Calculated properties

- VYF5 (space group No. 15): r²SCAN+U maximum integrated spin magnetization within an atomic sphere 2.24 μ_B, mean spin-splitting energy over the uppermost 1 eV of the occupied bands 0.009 eV, average spin splitting within 1 eV above the conduction band minimum 0.039 eV, relative energy of the lowest-lying non-altermagnetic spin structure (lowest altermagnet taken as zero) 0.0 meV per magnetic atom
- Pb2HoAl3O8 (space group Pn-3m): r2SCAN bulk modulus 110 GPa